Simulation summary

## CHfInTi in P3̄m1, #164
r2SCAN meta-GGA results
electron occupation of the 5d subshell per hafnium atom: 2.9
electron occupation of the 3d subshell per titanium atom: 2.8
occupied Ti 3d band centre relative to EF: -2.12 eV
electron occupation of the 5s subshell per indium atom: 1.2
occupied In 5s band centre relative to EF: -5.39 eV
electron occupation of the 5p subshell per indium atom: 2.3